Sr4GeS5 (I4)
functional: r2SCAN meta-GGA
min. optical phonon freq. at Γ (imag. as negative): -48.47 cm⁻¹

PdGeS4 (P2/m)
functional: DFT-LDA
min. optical phonon freq. at Γ (imag. as negative): 119.7 cm⁻¹

corundum V2O3, biaxially strained by -2% in the (11-20) plane
functional: PET-OMat-S (machine-learned potential)
remark: doubtful: it relaxed to a cell whose proportions differ from the given one's by over 8%
min. optical phonon freq. at Γ (imag. as negative): 211.5 cm⁻¹

Y2CoCuC (P4/mmm)
functional: HSE06 hybrid DFT
min. optical phonon freq. at Γ (imag. as negative): 57.43 cm⁻¹

Hf2SnN MAX phase (P63/mmc)
functional: DFT (PBEsol)
min. optical phonon freq. at Γ (imag. as negative): 53.34 cm⁻¹
e-ph resistivity at room temperature (I ∥ ab): 11.76 μΩ·cm
c-axis electron-phonon resistivity at room temperature: 37.02 μΩ·cm
electron-phonon coupling parameter: 0.427
electron mean free path λ (300 K): 8.283 nm

HfCu2 (P6/mmm), (0001) in-plane biaxial strain of +2.25%, no out-of-plane cell relaxation
functional: HSEsol
min. optical phonon freq. at Γ (imag. as negative): 111.6 cm⁻¹

Ba2Rh2Zn (R-3m)
functional: DFT (PBEsol)
remark: doubtful: the cell's symmetry or starting geometry may have kept it from a lower structure
min. optical phonon freq. at Γ (imag. as negative): 27.27 cm⁻¹

PbCaF4 (I41/amd)
functional: DFT-LDA
min. optical phonon freq. at Γ (imag. as negative): 91.18 cm⁻¹

ordered ZnS0.4Se0.2Te0.4 (R3m), uniaxial strain ∥ [1-100]: +1.5%, transverse dimensions constant
functional: MACE-MPA-0+D3(BJ) (machine-learned potential)
min. optical phonon freq. at Γ (imag. as negative): 27.54 cm⁻¹

ScSeF (C2/m), +0.75% biaxial strain in the (001) plane
functional: rVV10
min. optical phonon freq. at Γ (imag. as negative): 85.08 cm⁻¹

TaRu5Al4 (P4/mmm)
functional: PET-OMat-S (machine-learned potential)
min. optical phonon freq. at Γ (imag. as negative): 65.52 cm⁻¹

ordered Mg0.5Cd0.5Se (P4/mmm)
functional: r2SCAN meta-GGA
min. optical phonon freq. at Γ (imag. as negative): 57.92 cm⁻¹

KHBr2 (R-3m), [1-100] axis strained uniaxially by -2.4%
functional: r2SCAN meta-GGA
min. optical phonon freq. at Γ (imag. as negative): 54.21 cm⁻¹

CsCl-type TiCo, biaxially strained by +1% in the (110) plane
functional: MEAM (force field)
min. optical phonon freq. at Γ (imag. as negative): 296.4 cm⁻¹

In7N2P4As (R3m), -1.5% uniaxial strain along [11-20]
functional: PET-MAD-S 1.6 (machine-learned potential)
min. optical phonon freq. at Γ (imag. as negative): 28.15 cm⁻¹

CaCuGa2Si (Imm2)
functional: PET-OMat-S (machine-learned potential)
min. optical phonon freq. at Γ (imag. as negative): 53.12 cm⁻¹